Simulation summary

r2SCAN+D4 predicts that Hf3TeS (P4/nmm) has a unit cell volume of 217.0 Å³ and a number of formula units Z of 2.
r2SCAN+D3(BJ) gives cubic TaSc₃O (Pm3̄m, no. 221) a unit cell volume (5 atoms) of 84.89 Å³.
PBEsol predicts that tetragonal AlGaN₂ (P4/mmm, no. 123) has a unit cell volume of 35.54 Å³, a number of formula units Z of 1 and a volume per atom of 8.886 Å³.
PBEsol predicts that orthorhombic Hf₃SiO₈ (Immm, no. 71) has a unit cell volume (24 atoms) of 268.1 Å³.
PBE gives cubic ScF₃ (Pm3̄m, no. 221) a unit cell volume of 67.08 Å³, a number of formula units Z of 1 and a volume per atom of 16.77 Å³.
r2SCAN+SOC gives orthorhombic Cu₂Pd₃Ge (Cmmm, no. 65) a unit cell volume (12 atoms) of 164.2 Å³ and a volume per atom of 13.69 Å³.
PBEsol predicts that tetragonal PbZrBa₂O₆ (P4/mmm, no. 123) has a unit cell volume of 151.0 Å³ and a number of atoms in the cell of 10.
r2SCAN gives orthorhombic TiZrAgS₄ (Imm2, no. 44) a unit cell volume of 584.1 Å³, a number of formula units Z of 4 and a volume per atom of 20.86 Å³.
LDA predicts that tetragonal SnNbSr₂O₆ (P4/mmm, no. 123) has a unit cell volume of 131.2 Å³ and a number of atoms in the cell of 10.
PET-OMAD-S (machine-learned potential) predicts that tetragonal MoLaN₂ (P4/mmm, no. 123) has a unit cell volume of 56.72 Å³ and a number of atoms in the cell of 4.
r2SCAN+rVV10 predicts that Rh3SbTe5 (Pnma) has a unit cell volume (36 atoms) of 854.6 Å³ and a volume per atom of 23.74 Å³.
HSE06 gives trigonal ordered Mg₀.₂Zn₀.₈S (P3m1, no. 156) a unit cell volume (20 atoms) of 410.4 Å³.
PBEsol gives trigonal AlSrSiH (P3m1, no. 156) a unit cell volume (4 atoms) of 73.93 Å³.
PBE predicts that cubic ZrSiO₄ (F4̄3m, no. 216) has a unit cell volume (24 atoms) of 570.4 Å³.
MACE-MPA-0 (machine-learned potential) predicts that NiCuAl (Pmmm) has a unit cell volume (Z = 3) of 133.1 Å³ and a volume per atom of 14.79 Å³.
r2SCAN gives tetragonal AuIrHf₄ (P4/mmm, no. 123) a unit cell volume (Z = 1) of 117.1 Å³ and a volume per atom of 19.52 Å³.
PBEsol predicts that Nb2CrCo3 (P63/mmc) has a unit cell volume (Z = 2) of 149.6 Å³.
GAM gives orthorhombic Cu₃Rh₅ (Cmmm, no. 65) a unit cell volume (Z = 2) of 220.7 Å³.
PET-MAD-S 1.6 (machine-learned potential) predicts that trigonal NbZrCGe (P3̄m1, no. 164) has a unit cell volume (Z = 2) of 122.5 Å³.
PET-MAD-S 1.6 (machine-learned potential) predicts that monoclinic In₅N₂AsSb₂ (Cm, no. 8) has a unit cell volume of 487.1 Å³ and a number of formula units Z of 2.
r2SCAN predicts that tetragonal TaUKO₆ (P4/nmm, no. 129) has a unit cell volume (Z = 2) of 269.8 Å³ and a volume per atom of 14.99 Å³.
r2SCAN predicts that monoclinic CdZn₂Au₆Mg₃Ba₃ (C2, no. 5) has a unit cell volume of 733.2 Å³ and a number of formula units Z of 2.
rev-vdW-DF2 gives MgZn2SeTe2 (Imm2) a unit cell volume (12 atoms) of 339.0 Å³.
vdW-DF-C09 gives cubic BaF2 (Fm-3m) a unit cell volume (Z = 4) of 227.9 Å³.
r2SCAN gives hexagonal RuTaAs (P6̄m2, no. 187) a unit cell volume (Z = 1) of 45.66 Å³.
r2SCAN predicts that tetragonal Au₂YCa₂ (P4/mbm, no. 127) has a unit cell volume (Z = 2) of 264.3 Å³ and a volume per atom of 26.43 Å³.
GFN1-xTB (tight binding) predicts that orthorhombic B₆NAs₅ (Pmm2, no. 25) has a unit cell volume (12 atoms) of 141.9 Å³ and a volume per atom of 11.82 Å³.
r2SCAN gives TaWNiCu (Pmmm) a unit cell volume of 55.43 Å³ and a number of atoms in the cell of 4.
LDA gives HfZrAu2 (P4mm) a unit cell volume of 74.56 Å³ and a number of formula units Z of 1.
r2SCAN predicts that ZnV₂C MAX phase has a unit cell volume (Z = 2) of 94.32 Å³.
r2SCAN predicts that monoclinic Pt₅IrSc₄ (C2/m, no. 12) has a unit cell volume of 337.8 Å³ and a number of formula units Z of 2.
r2SCAN+rVV10 gives rhombohedral NdRbS₂ (R3̄m, no. 166) a unit cell volume (hexagonal axes, Z = 3) of 349.1 Å³.